compound & symmetry & functional & result \\
\hline
SbAsClF7 & P-1 & r2SCAN+D4 & unit cell volume (Z = 2) 341.6 Å³ \\
NbWS$_{4}$ & P-6m2 & GFN1-xTB (tight binding) & unit cell volume (6 atoms) 100.8 Å³ \\
Cs$_{3}$Lu$_{2}$Zn$_{2}$Cl$_{13}$ & C2 & r2SCAN+rVV10 & unit cell volume 1138 Å³; number of formula units Z 2; volume per atom 28.46 Å³ \\
LuAg$_{2}$ & I4/mmm & PBEsol & unit cell volume 117.2 Å³; number of formula units Z 2 \\
LiPdGa$_{6}$ & P4/mmm & MS2 & unit cell volume (8 atoms) 143.3 Å³ \\
CuSnO2 & P4mm & LDA & unit cell volume (4 atoms) 54.44 Å³; volume per atom 13.61 Å³ \\
RbNa$_{2}$AgSO & Pmn2$_{1}$ & vdW-DF3-opt2 & unit cell volume (Z = 2) 286.2 Å³ \\
Sr$_{7}$V$_{2}$H$_{2}$O$_{9}$ & Immm & r²SCAN & unit cell volume 572.0 Å³; number of formula units Z 2 \\